DFT results

Compound & Space group & Theory & Result \\
\hline
TiZr$_2$HfO$_8$ & I$\bar{4}$, tetragonal & DFT (PBE) & unit cell volume 269.8 Å³; number of formula units Z 2 \\
IrLiSiO$_4$ & P4$_1$22, tetragonal & r2SCAN meta-GGA & volume of the unit cell (Z = 4) 276.6 Å³ \\
LuKO$_2$ & P6$_3$/mmc, hexagonal & OFR2 & cell volume (8 atoms) 119.6 Å³ \\
zinc-blende CdTe & F-43m & Stillinger-Weber (force field) & unit cell volume (8 atoms) 271.8 Å³ \\